Calculated properties

Within r2SCAN + spin-orbit coupling, NaSb (space group #14) (remark: The undoped crystal's own electrons and holes change the coefficient by 10 μV/K or more up to 10¹⁸ per cm³ at 600 K and up to 10¹⁹ at 900 K, and the second set's often at heavier doping and lower temperature too. Those values, of which some even have their sign reversed, hang on the gap, and on giving electrons and holes the same relaxation time. r2SCAN usually makes a gap too narrow. HSE06 gives these bands a gap of 0.89 eV) is found to have a conductivity-to-relaxation-time ratio (undoped, most conductive direction, 600 K) of 0.0091 ×10¹⁸ per Ω m s, a conductivity-to-relaxation-time ratio (undoped, most conductive direction, 900 K) of 0.16 ×10¹⁸ per Ω m s, an undoped σ/τ along the second-best conducting axis at 600 K of 0.0089 ×10¹⁸ per Ω m s, an undoped σ/τ along the second-best conducting axis at 900 K of 0.15 ×10¹⁸ per Ω m s, an undoped σ/τ along the least conducting axis at 600 K of 0.0080 ×10¹⁸ per Ω m s and an undoped σ/τ along the least conducting axis at 900 K of 0.13 ×10¹⁸ per Ω m s.
Ba2AuAs (space group #225) was studied in HSE06 + spin-orbit coupling, where its intrinsic σ/τ at 600 K equals 0.0054 ×10¹⁸ per Ω m s and its intrinsic σ/τ at 900 K equals 0.16 ×10¹⁸ per Ω m s.
Within r2SCAN + spin-orbit coupling, Sr2Bi3 (space group #52) (remark: The undoped crystal's own electrons and holes change the coefficient by 10 μV/K or more up to 10²¹ per cm³ at 300 K, up to 10²¹ at 600 K and up to 10²¹ at 900 K, and the second set's often at heavier doping and lower temperature too. Those values, of which some even have their sign reversed, hang on the overlap, and on giving electrons and holes the same relaxation time. r2SCAN can close a real gap. HSE06 gives these bands no gap) is found to have a c-axis electrical conductivity per relaxation time σ/τ of the undoped material at 300 K of 160 ×10¹⁸ per Ω m s, a c-axis electrical conductivity per relaxation time σ/τ of the undoped material at 600 K of 160 ×10¹⁸ per Ω m s and a c-axis electrical conductivity per relaxation time σ/τ of the undoped material at 900 K of 160 ×10¹⁸ per Ω m s.
Sr3P4 (space group #43) was studied in HSE06 + spin-orbit coupling, where its intrinsic σ/τ at 900 K equals 0.0014 ×10¹⁸ per Ω m s.